First-principles data

At the r²SCAN level, Mg₂Zn₂Ta₂O₉ in P3̄c1 shows a hole self-trapping energy of 0.42 eV and a depth of the self-trapped hole's level of 1.24 eV. At the r2SCAN+rVV10 level, Mg3CdTe4 in P-43m (remark: no self-trapped carrier was found) shows a hole self-trapping energy of 0.00 eV.